{"formula": "HfZrC2", "sg": "P-6m2", "xc": "DFT (r2SCAN)", "average volume per atom [Å3/atom]": 15.1}
{"formula": "Ca4Si3O11H2", "sg": "Ama2", "xc": "DFT (r2SCAN)", "εs": 7.8}